Computed values

Compound & Space group & System & Theory & Result \\
\hline
BaZn4Sn12 & Im-3 & 119Sn Mössbauer resonance & DFT (r2SCAN) & tin isomer shift referenced to SnO2 or CaSnO3 2.41 mm/s; quadrupole splitting ΔEQ of Sn 0.84 mm/s; electric field gradient Vzz at Sn -10.2 ×10²¹ V/m²; asymmetry parameter of the electric field gradient at Sn 0.07 \\
K2SnF8 & C2/m & 119Sn Mössbauer spectrum & DFT (r2SCAN) & tin isomer shift referenced to SnO2 or CaSnO3 -0.25 mm/s; quadrupole splitting ΔEQ of Sn -0.24 mm/s; electric field gradient Vzz at Sn 2.71 ×10²¹ V/m²; asymmetry parameter of the electric field gradient at Sn 0.68 \\
Ti5Zn2Sn & I4/mmm & 119Sn Mössbauer spectrum & DFT (r2SCAN) & tin isomer shift referenced to SnO2 or CaSnO3 1.50 mm/s; quadrupole splitting ΔEQ of Sn -0.17 mm/s; electric field gradient Vzz at Sn 2.06 ×10²¹ V/m²; asymmetry parameter of the electric field gradient at Sn 0.00 \\
K8SnSb4 & Fd-3m & 119Sn Mössbauer spectrum & r2SCAN+rVV10 & tin isomer shift referenced to SnO2 or CaSnO3 1.90 mm/s; quadrupole splitting ΔEQ of Sn 0.00 mm/s \\
Au6SnSb2 & Fdd2 & 119Sn Mössbauer resonance & DFT (r2SCAN) & tin isomer shift referenced to SnO2 or CaSnO3 2.16 mm/s; quadrupole splitting ΔEQ of Sn -1.77 mm/s; electric field gradient Vzz at Sn 20.4 ×10²¹ V/m²; asymmetry parameter of the electric field gradient at Sn 0.56 \\
Au2SnBi & Pmmn & 119Sn Mössbauer resonance & r2SCAN+rVV10 & tin isomer shift referenced to SnO2 or CaSnO3 2.28 mm/s; quadrupole splitting ΔEQ of Sn -0.23 mm/s; electric field gradient Vzz at Sn 2.81 ×10²¹ V/m²; asymmetry parameter of the electric field gradient at Sn 0.22 \\
LiTlSnS2 & C2/m & 119Sn Mössbauer spectrum & r2SCAN+rVV10 & tin isomer shift referenced to SnO2 or CaSnO3 2.74 mm/s; quadrupole splitting ΔEQ of Sn 1.27 mm/s; electric field gradient Vzz at Sn -15.3 ×10²¹ V/m²; asymmetry parameter of the electric field gradient at Sn 0.16 \\
Tl3PaSn2S6 & C2/m & 119Sn Mössbauer resonance & r2SCAN+rVV10 & tin isomer shift referenced to SnO2 or CaSnO3 3.91 mm/s; quadrupole splitting ΔEQ of Sn 0.05 mm/s; electric field gradient Vzz at Sn -0.55 ×10²¹ V/m²; asymmetry parameter of the electric field gradient at Sn 0.02 \\
TiSnSe3 & P2_1/m & 119Sn Mössbauer resonance & r2SCAN+rVV10 & tin isomer shift referenced to SnO2 or CaSnO3 3.20 mm/s; quadrupole splitting ΔEQ of Sn -0.68 mm/s; electric field gradient Vzz at Sn 7.36 ×10²¹ V/m²; asymmetry parameter of the electric field gradient at Sn 0.88 \\
LaCuSnS3 & Pnma & 119Sn Mössbauer resonance & DFT (r2SCAN) & tin isomer shift referenced to SnO2 or CaSnO3 3.74 mm/s; quadrupole splitting ΔEQ of Sn 0.65 mm/s; electric field gradient Vzz at Sn 6.82 ×10²¹ V/m²; asymmetry parameter of the electric field gradient at Sn 0.98 \\
half-Heusler ThNiSn & - & 119Sn Mössbauer resonance & DFT (r2SCAN) & tin isomer shift referenced to SnO2 or CaSnO3 1.77 mm/s; quadrupole splitting ΔEQ of Sn 0.00 mm/s \\
ScAg2Sn & Pmmn & 119Sn Mössbauer resonance & DFT (r2SCAN) & tin isomer shift referenced to SnO2 or CaSnO3 1.79 mm/s; quadrupole splitting ΔEQ of Sn -1.28 mm/s; electric field gradient Vzz at Sn 14.1 ×10²¹ V/m²; asymmetry parameter of the electric field gradient at Sn 0.76 \\
NiPtSnO6 & P4_2nm & 119Sn Mössbauer resonance & DFT (r2SCAN) & tin isomer shift referenced to SnO2 or CaSnO3 0.22 mm/s; quadrupole splitting ΔEQ of Sn -0.67 mm/s; electric field gradient Vzz at Sn 8.03 ×10²¹ V/m²; asymmetry parameter of the electric field gradient at Sn 0.23 \\